{"formula": "BiRuS", "sg": "P21/c", "xc": "DFT (r2SCAN)", "ratio of bulk to shear moduli (K/G)": 1.57, "speed of sound (longitudinal) [km/s]": 4.93, "transverse speed of sound [km/s]": 2.89, "mean sound speed [km/s]": 3.21, "Θ_D [K]": 353, "minimal lattice thermal conductivity (k_min) [W/m-K]": 0.82}
{"formula": "La(HCO2)3", "sg": "#160", "xc": "DFT (r2SCAN)", "ratio of bulk to shear moduli (K/G)": 2.71, "speed of sound (longitudinal) [km/s]": 5.86, "transverse speed of sound [km/s]": 2.91, "mean sound speed [km/s]": 3.27, "Θ_D [K]": 442, "minimal lattice thermal conductivity (k_min) [W/m-K]": 1.3}
{"formula": "KNpS2O8", "sg": "#2", "xc": "DFT (r2SCAN)", "ratio of bulk to shear moduli (K/G)": 1.97, "speed of sound (longitudinal) [km/s]": 4.27, "transverse speed of sound [km/s]": 2.35, "mean sound speed [km/s]": 2.62, "Θ_D [K]": 329, "minimal lattice thermal conductivity (k_min) [W/m-K]": 0.89}
{"formula": "SnZn2Sc2", "sg": "#127", "xc": "DFT (r2SCAN)", "remark": "metallic, and in good metals electrons carry most of the heat", "ratio of bulk to shear moduli (K/G)": 1.51, "speed of sound (longitudinal) [km/s]": 5.22, "transverse speed of sound [km/s]": 3.09, "mean sound speed [km/s]": 3.43, "Θ_D [K]": 379, "minimal lattice thermal conductivity (k_min) [W/m-K]": 0.88}
{"formula": "ZrScCSe", "sg": "#164", "xc": "DFT (r2SCAN)", "remark": "metallic, and in good metals electrons carry most of the heat", "ratio of bulk to shear moduli (K/G)": 1.39, "speed of sound (longitudinal) [km/s]": 6.91, "transverse speed of sound [km/s]": 4.18, "mean sound speed [km/s]": 4.62, "Θ_D [K]": 541, "minimal lattice thermal conductivity (k_min) [W/m-K]": 1.3}
{"formula": "Pt2LaSr", "sg": "#11", "xc": "DFT (r2SCAN)", "remark": "metallic, and in good metals electrons carry most of the heat", "ratio of bulk to shear moduli (K/G)": 2.67, "speed of sound (longitudinal) [km/s]": 3.25, "transverse speed of sound [km/s]": 1.62, "mean sound speed [km/s]": 1.82, "Θ_D [K]": 183, "minimal lattice thermal conductivity (k_min) [W/m-K]": 0.41}
{"formula": "LaRhSbO", "sg": "P4/nmm", "xc": "DFT (r2SCAN)", "remark": "metallic, and in good metals electrons carry most of the heat", "ratio of bulk to shear moduli (K/G)": 2.16, "speed of sound (longitudinal) [km/s]": 4.24, "transverse speed of sound [km/s]": 2.27, "mean sound speed [km/s]": 2.53, "Θ_D [K]": 277, "minimal lattice thermal conductivity (k_min) [W/m-K]": 0.66}
{"formula": "Au2O(SeO3)2", "sg": "Pba2", "xc": "r²SCAN+rVV10", "ratio of bulk to shear moduli (K/G)": 2.48, "speed of sound (longitudinal) [km/s]": 3.08, "transverse speed of sound [km/s]": 1.58, "mean sound speed [km/s]": 1.77, "Θ_D [K]": 217, "minimal lattice thermal conductivity (k_min) [W/m-K]": 0.59}
{"formula": "Ca3As2", "sg": "#164", "xc": "r²SCAN+rVV10", "ratio of bulk to shear moduli (K/G)": 2.03, "speed of sound (longitudinal) [km/s]": 4.54, "transverse speed of sound [km/s]": 2.48, "mean sound speed [km/s]": 2.76, "Θ_D [K]": 271, "minimal lattice thermal conductivity (k_min) [W/m-K]": 0.57}
{"formula": "Sr2Ag2Al3", "sg": "C2/m", "xc": "DFT (r2SCAN)", "remark": "metallic, and in good metals electrons carry most of the heat", "ratio of bulk to shear moduli (K/G)": 1.80, "speed of sound (longitudinal) [km/s]": 4.46, "transverse speed of sound [km/s]": 2.52, "mean sound speed [km/s]": 2.81, "Θ_D [K]": 289, "minimal lattice thermal conductivity (k_min) [W/m-K]": 0.63}
{"formula": "RuNi8S8", "sg": "#225", "xc": "DFT (r2SCAN)", "remark": "metallic, and in good metals electrons carry most of the heat", "ratio of bulk to shear moduli (K/G)": 2.15, "speed of sound (longitudinal) [km/s]": 6.32, "transverse speed of sound [km/s]": 3.39, "mean sound speed [km/s]": 3.78, "Θ_D [K]": 462, "minimal lattice thermal conductivity (k_min) [W/m-K]": 1.2}
{"formula": "VNi3Rh", "sg": "Cm", "xc": "DFT (r2SCAN)", "remark": "metallic, and in good metals electrons carry most of the heat", "ratio of bulk to shear moduli (K/G)": 2.43, "speed of sound (longitudinal) [km/s]": 6.19, "transverse speed of sound [km/s]": 3.19, "mean sound speed [km/s]": 3.57, "Θ_D [K]": 470, "minimal lattice thermal conductivity (k_min) [W/m-K]": 1.4}
{"formula": "CrTi2Ge2", "sg": "#127", "xc": "DFT (r2SCAN)", "remark": "metallic, and in good metals electrons carry most of the heat", "ratio of bulk to shear moduli (K/G)": 1.35, "speed of sound (longitudinal) [km/s]": 6.19, "transverse speed of sound [km/s]": 3.78, "mean sound speed [km/s]": 4.18, "Θ_D [K]": 498, "minimal lattice thermal conductivity (k_min) [W/m-K]": 1.2}
{"formula": "Y6SbS5", "sg": "C2/m", "xc": "DFT (r2SCAN)", "remark": "metallic, and in good metals electrons carry most of the heat", "ratio of bulk to shear moduli (K/G)": 1.84, "speed of sound (longitudinal) [km/s]": 5.56, "transverse speed of sound [km/s]": 3.12, "mean sound speed [km/s]": 3.48, "Θ_D [K]": 366, "minimal lattice thermal conductivity (k_min) [W/m-K]": 0.82}
{"formula": "orthorhombic BaBr2", "xc": "r²SCAN+rVV10", "ratio of bulk to shear moduli (K/G)": 2.50, "speed of sound (longitudinal) [km/s]": 3.11, "transverse speed of sound [km/s]": 1.59, "mean sound speed [km/s]": 1.78, "Θ_D [K]": 164, "minimal lattice thermal conductivity (k_min) [W/m-K]": 0.34}
{"formula": "In3Co2", "sg": "#12", "xc": "DFT (r2SCAN)", "remark": "metallic, and in good metals electrons carry most of the heat", "ratio of bulk to shear moduli (K/G)": 1.92, "speed of sound (longitudinal) [km/s]": 4.17, "transverse speed of sound [km/s]": 2.31, "mean sound speed [km/s]": 2.57, "Θ_D [K]": 291, "minimal lattice thermal conductivity (k_min) [W/m-K]": 0.70}